Computed values

Formula & Symmetry & Method & Result \\
\hline
Zn₂TeSe & P-4m2 & PBEsol, with the gap widened to HSE06's & ε_∞ (scissor-corrected to the HSE06 gap) 6.9; static permittivity ε_s (HSE06-corrected band gap) 9.7 \\
tetragonal Ba₂CaWO₆(110) covered by chalcopyrite CuInTe₂(001) & - & r²SCAN+rVV10 & W_sep 0.83 J m-2; closest atomic contact across the interface 2.06 Å; interface dipole barrier 3.78 eV \\